Calculated properties

Task: estimate the DFT (r2SCAN) result for tetragonal Sc2NiIn (P4/mmm).
Answer: K0 90 GPa

Q: What does DFT (r2SCAN) give for MnPd3Au (C2/c)?
A: The K0 is 160 GPa.